Computed values

## Zn$_{3}$Ga$_{2}$Sn$_{2}$SiN$_{8}$ (space group No. 7)
r2SCAN results
formation energy from the elements: -0.43 eV per atom

## lead orthophosphate (space group No. 15)
r2SCANh results
formation energy from the elements: -2.07 eV per atom
observed: formation enthalpy = -2594 kJ/mol (298.15 K)

## La$_{2}$PtZn$_{3}$Ga$_{4}$ (space group No. 115)
r2SCAN results
formation energy from the elements: -0.68 eV per atom

## LaMg$_{2}$Sn$_{2}$ (space group No. 139)
r2SCAN results
formation energy from the elements: -0.54 eV per atom

## AuRuO$_{2}$ (space group No. 36)
r2SCAN results
formation energy from the elements: -0.81 eV per atom

## Ca$_{3}$Fe$_{2}$(SeO$_{3}$)$_{6}$ (space group No. 167)
r2SCAN+U results
formation energy from the elements: -1.70 eV per atom

## La3Pt8Zn (space group R3m)
r2SCAN results
formation energy from the elements: -1.02 eV per atom

## Pd$_{7}$Se$_{2}$ (space group No. 14)
r2SCAN results
formation energy from the elements: -0.17 eV per atom

## MnCu$_{4}$C$_{2}$S$_{2}$ (space group No. 2)
r2SCAN+rVV10 results
formation energy from the elements: -0.23 eV per atom

## LiCd2GaTe4 (space group I-42m)
HSE06 results
remark: doubtful: it includes the strain energy of another functional's geometry
formation energy from the elements: -0.66 eV per atom

## Ni$_{2}$Zr$_{3}$S$_{6}$ (space group No. 157)
r2SCAN+rVV10 results
formation energy from the elements: -1.52 eV per atom

## CuHg$_{2}$GaTe$_{4}$ (space group No. 121)
PET-OMat-S (machine-learned potential) results
formation energy from the elements: -0.21 eV per atom